Simulation summary

Al–Sc–O–N glass (35.1 at.% Al, 8.8 at.% Sc, 36.4 at.% O and 19.6 at.% N) by r2SCAN+rVV10 (remark: a learned potential made the glass) → high-frequency dielectric constant 3.72, static permittivity ε_s 11.2
ZrRu₂Ge [No. 123] by r²SCAN (remark: doubtful: the k-mesh, or the interpolation on it, may be too coarse) → in-plane (⊥ c) coefficient of linear thermal expansion at 300 K 7.246 ppm/°C, linear thermal expansion coefficient parallel to the c axis at 300 K 9.373 ppm/°C
YIn2(BO3)3 [P-3c1] by r²SCAN → computed energy gap 4.13 eV
CsK₃ZnBi₂ [No. 194] by r2SCAN+rVV10 → m_h* (ab plane) 18 m_0, hole effective mass along [001] 0.56 m_0
TiMoC₂ [No. 194] by r²SCAN → elastic shear modulus 220 GPa, elastic modulus 535 GPa
Bi₃SbS₆ [No. 11] by r2SCAN+rVV10 → cell volume per atom 24.9 Å³ per atom
m-HfO₂, sulfur-sulfur pair (S_O–S_O) by r²SCAN (remark: a level of S_O–S_O may be missing) → pair binding energy (positive if bound) for (S_O–S_O)⁴⁺ formed from S_O²⁺ + S_O²⁺ 0.33 eV, pair binding energy (positive if bound) for (S_O–S_O)²⁺ formed from S_O⁰ + S_O²⁺ 1.43 eV, pair binding energy (positive if bound) for (S_O–S_O)⁰ formed from S_O⁰ + S_O⁰ 0.45 eV, pair binding energy (positive if bound) for (S_O–S_O)¹⁻ formed from S_O¹⁻ + S_O⁰ 0.50 eV
AgMg₂GaS₄ [No. 121], (1 0 2)-oriented surface by r²SCAN → γ_surf 0.60 J/m²